With PET-OMAD-S (machine-learned potential), we obtain for hexagonal BiHf (P63/mmc, No. 194) a cell volume per atom of 25.7 A^3/atom.